{"compound": "Ag2Mg3F8", "space_group": "C2/m", "system": "at 300 K", "method": "DFT-r2SCAN", "frequency below which heat is carried in 100 nm grains (50%) [cm-1]": 59, "frequency below which heat is carried in 100 nm grains (90%) [cm-1]": 315}
{"compound": "LuTa7O19", "space_group": "P-6c2", "system": "at a temperature of 300 K", "method": "DFT-r2SCAN", "frequency below which heat is carried in 100 nm grains (50%) [cm-1]": 91, "frequency below which heat is carried in 100 nm grains (90%) [cm-1]": 338}
{"compound": "Sr2PbO4", "space_group": "Pbam", "system": "at 600 K", "method": "DFT-r2SCAN", "frequency below which heat is carried in 100 nm grains (50%) [cm-1]": 68, "frequency below which heat is carried in 100 nm grains (90%) [cm-1]": 176}
{"compound": "BaCaCuO3", "space_group": "C2/m", "system": "at a temperature of 300 K", "method": "DFT-r2SCAN", "frequency below which heat is carried in 100 nm grains (50%) [cm-1]": 79, "frequency below which heat is carried in 100 nm grains (90%) [cm-1]": 290}